Calculated properties

NbO4V [C2, no. 5] by r2SCAN+U -> mean Bader atomic volume of niobium 9.1 Å^3, mean Bader atomic volume of vanadium 8.2 Å^3, mean Bader atomic volume of oxygen 14.0 Å^3
As2K6Pt [R-3m, no. 166] by r2SCAN+rVV10 -> mean Bader atomic volume of potassium 23.8 Å^3, mean Bader atomic volume of platinum 37.9 Å^3, mean Bader atomic volume of arsenic 48.7 Å^3
Sc2IrZn16 [R3m] by r2SCAN -> mean Bader atomic volume of scandium 12.7 Å^3, mean Bader atomic volume of iridium 21.1 Å^3, mean Bader atomic volume of zinc 14.8 Å^3
MoO6Sc2V [R3, no. 146] by r2SCAN+U -> mean Bader atomic volume of scandium 8.5 Å^3, mean Bader atomic volume of vanadium 8.1 Å^3, mean Bader atomic volume of molybdenum 12.4 Å^3, mean Bader atomic volume of oxygen 12.7 Å^3
CaGe2O10SrTi2 [P2_1, no. 4] by r2SCAN -> mean Bader atomic volume of strontium 16.2 Å^3, mean Bader atomic volume of calcium 12.1 Å^3, mean Bader atomic volume of titanium 6.8 Å^3, mean Bader atomic volume of germanium 7.8 Å^3, mean Bader atomic volume of oxygen 14.2 Å^3
Br6PuRb3 [P2_1/c, no. 14] by r2SCAN+U -> mean Bader atomic volume of rubidium 30.3 Å^3, mean Bader atomic volume of plutonium 21.5 Å^3, mean Bader atomic volume of bromine 46.1 Å^3
PdPt2Sr [R-3m, no. 166] by r2SCAN -> mean Bader atomic volume of strontium 16.9 Å^3, mean Bader atomic volume of palladium 17.8 Å^3, mean Bader atomic volume of platinum 21.1 Å^3
Bi2NiOsZr2 [I-42d, no. 122] by r2SCAN -> mean Bader atomic volume of zirconium 15.6 Å^3, mean Bader atomic volume of nickel 17.3 Å^3, mean Bader atomic volume of osmium 25.1 Å^3, mean Bader atomic volume of bismuth 27.3 Å^3
CrO3 [Ama2, no. 40] by r2SCAN+rVV10 -> mean Bader atomic volume of chromium 7.2 Å^3, mean Bader atomic volume of oxygen 15.9 Å^3
KLiS [P6_3/mmc, no. 194] by r2SCAN -> mean Bader atomic volume of potassium 21.5 Å^3, mean Bader atomic volume of lithium 4.1 Å^3, mean Bader atomic volume of sulfur 42.6 Å^3
Br6CaKY [P-31c, no. 163] by r2SCAN+rVV10 -> mean Bader atomic volume of potassium 22.2 Å^3, mean Bader atomic volume of calcium 13.7 Å^3, mean Bader atomic volume of yttrium 14.7 Å^3, mean Bader atomic volume of bromine 43.4 Å^3
Al4O7Sr [Pmn2_1, no. 31] by r2SCAN -> mean Bader atomic volume of strontium 20.5 Å^3, mean Bader atomic volume of aluminum 3.5 Å^3, mean Bader atomic volume of oxygen 17.9 Å^3
Cs2Se3Sn2 [P-1, no. 2] by r2SCAN+rVV10 -> mean Bader atomic volume of cesium 39.8 Å^3, mean Bader atomic volume of tin 33.7 Å^3, mean Bader atomic volume of selenium 38.9 Å^3
LiInSi2O6 [C2/c] by r2SCAN -> mean Bader atomic volume of lithium 3.4 Å^3, mean Bader atomic volume of indium 11.3 Å^3, mean Bader atomic volume of silicon 2.8 Å^3, mean Bader atomic volume of oxygen 15.4 Å^3
Ga7Mg3Pd2 [C2/c, no. 15] by r2SCAN -> mean Bader atomic volume of magnesium 6.8 Å^3, mean Bader atomic volume of palladium 24.0 Å^3, mean Bader atomic volume of gallium 20.4 Å^3
AlGa5Y2 [I4/mmm, no. 139] by r2SCAN -> mean Bader atomic volume of yttrium 15.2 Å^3, mean Bader atomic volume of gallium 20.8 Å^3, mean Bader atomic volume of aluminum 18.4 Å^3